First-principles data

cubic NiPtAl2 (No. 225)
functional: r2SCAN
volume: 13.2 Å³/atom

monoclinic Li2In2Se3S (No. 5)
functional: r²SCAN+rVV10
m*_DOS (electrons): 0.26 mₑ
Nc at room temperature: 3.4e+18 cm^-3
energy of the next conduction band above the lowest one: 1.24 eV
effective mass of holes: 0.81 mₑ
effective hole mass for density of states calculations: 1.2 mₑ
Nv at room temperature: 3.4e+19 cm^-3